1. trigonal Sr₂H₃Br (No. 164): PBEsol volume of the conventional unit cell 103.8 Å³, number of formula units Z 1, volume per atom 17.31 Å³
2. monoclinic Au₃In₂Sn (No. 12): PBEsol cell volume (12 atoms) 249.8 Å³, volume per atom 20.82 Å³